Calculated properties

* NbS3 (P2_1/c), As substitutional on S (As(S)), Wyckoff 4e, x = 0.13, y = 0.07, z = 0.92: r²SCAN+rVV10 with HSE06 band edges unpaired electrons (charge +1) 0.00, unpaired electrons (charge 0) 1, unpaired electrons (charge -1) 0.00
* M-TaYO4 (C2/c), O interstitial (O(i)): r²SCAN with HSE06 band edges unpaired electrons (charge +2) 0.00, unpaired electrons (charge +1) 1, unpaired electrons (charge 0) 0.00, unpaired electrons (charge -2) 0.00
* Ca3AsCl3 (Pm-3m), missing Ca atom (v(Ca)): r²SCAN+rVV10 with HSE06 band edges (remark: further charges may be stable) unpaired electrons (charge -1) 1, unpaired electrons (charge -2) 0.00
* K2SnS6O21 (P-3), O vacancy, site 6g at 0.18 0.75 0.47: r²SCAN with HSE06 band edges (remark: further charges may be stable) unpaired electrons (charge +1) 1, unpaired electrons (charge 0) 0.00
* Co5Ta4As5 (I-4), missing Co atom (v(Co)), 8g site at (0.11, 0.71, 0.49): r²SCAN with HSE06 band edges unpaired electrons (charge +1) 0.00, unpaired electrons (charge 0) 1
* ScYRb2Te4 (P2/m), Rb antisite on the Y site (Rb(Y)): r²SCAN+rVV10 with HSE06 band edges (remark: further charges may be stable) unpaired electrons (charge -1) 1, unpaired electrons (charge -2) 0.00
* tetragonal NbYO4 (I4_1/a), missing Nb atom (v(Nb)): r²SCAN with HSE06 band edges unpaired electrons (charge +2) 1, unpaired electrons (charge +1) 2, unpaired electrons (charge 0) 1, unpaired electrons (charge -1) 2, unpaired electrons (charge -2) 1
* sulvanite-type TaCu3S4 (P-43m), H interstitial (H(i)): r²SCAN with HSE06 band edges unpaired electrons (charge +1) 0.00, unpaired electrons (charge 0) 1, unpaired electrons (charge -1) 0.00
* AlGaZn3Se6 (R3), Si substitutional on Al (Si(Al)): r²SCAN with HSE06 band edges unpaired electrons (charge +1) 0.00, unpaired electrons (charge 0) 1, unpaired electrons (charge -1) 0.00
* Al2AsP (P-4m2), O substitutional on P (O(P)): r²SCAN with HSE06 band edges unpaired electrons (charge +1) 0.00, unpaired electrons (charge 0) 1, unpaired electrons (charge -1) 0.00
* α-Al2O3 (R-3c), Y substitutional on Al (Y(Al)): r²SCAN with HSE06 band edges unpaired electrons (charge +1) 1, unpaired electrons (charge 0) 0.00
* Al2BaSb2O7 (R32), missing O atom (v(O)), at (-0.0, 0.59, 0.07), Wyckoff 18f: r²SCAN with HSE06 band edges unpaired electrons (charge +2) 0.00, unpaired electrons (charge +1) 1, unpaired electrons (charge 0) 0.00, unpaired electrons (charge -1) 1
* rock-salt SrO (Fm-3m), Fe on Sr's site: r²SCAN with HSE06 band edges unpaired electrons (charge +3) 3, unpaired electrons (charge +2) 4, unpaired electrons (charge +1) 5, unpaired electrons (charge 0) 4, unpaired electrons (charge -1) 3
* DyRbO2 (R-3m), Rb interstitial (Rb(i)): r²SCAN with HSE06 band edges (remark: further charges may be stable) unpaired electrons (charge +1) 0.00, unpaired electrons (charge 0) 1
* Li2HfF6 (P-31m), Sc on Hf's site: r²SCAN with HSE06 band edges (remark: further charges may be stable) unpaired electrons (charge 0) 1, unpaired electrons (charge -1) 0.00
* BeO (P42/mnm), Cl on O's site: r²SCAN with HSE06 band edges unpaired electrons (charge +1) 0.00, unpaired electrons (charge 0) 1, unpaired electrons (charge -1) 0.00
* GeS2 (P42/nmc), S on Ge's site: r²SCAN+rVV10 with HSE06 band edges unpaired electrons (charge +2) 0.00, unpaired electrons (charge +1) 1, unpaired electrons (charge 0) 0.00, unpaired electrons (charge -1) 1, unpaired electrons (charge -2) 0.00
* AlGaN2 (P3m1), O substitutional on N (O(N)), 1b position, fractional coordinates 1/3, 2/3, 0.87: r²SCAN with HSE06 band edges (remark: further charges may be stable) unpaired electrons (charge +1) 0.00, unpaired electrons (charge 0) 1
* orthorhombic CaKF3 (Pnma), K interstitial (K(i)): r²SCAN with HSE06 band edges (remark: further charges may be stable) unpaired electrons (charge +1) 0.00, unpaired electrons (charge 0) 1
* CdZnSe2 (I-42d), Se on Zn's site: r²SCAN+rVV10 with HSE06 band edges unpaired electrons (charge +2) 0.00, unpaired electrons (charge +1) 1, unpaired electrons (charge 0) 0.00, unpaired electrons (charge -1) 1, unpaired electrons (charge -2) 0.00
* GaNa3K6Sb4 (P6_3/mmc), K antisite on the Na site (K(Na)): r²SCAN+rVV10 with HSE06 band edges unpaired electrons (charge +1) 1, unpaired electrons (charge 0) 0.00
* PtOF2 (Pca2_1), missing Pt atom (v(Pt)): r²SCAN+rVV10 with HSE06 band edges (remark: further charges may be stable) unpaired electrons (charge -1) 1, unpaired electrons (charge -2) 0.00
* In2Sr2O5 (C2/m), Sr antisite on the In site (Sr(In)): r²SCAN with HSE06 band edges (remark: further charges may be stable) unpaired electrons (charge 0) 1, unpaired electrons (charge -1) 0.00
* RbZn2HP2O8 (P-1), missing Rb atom (v(Rb)): r²SCAN with HSE06 band edges (remark: further charges may be stable) unpaired electrons (charge 0) 1, unpaired electrons (charge -1) 0.00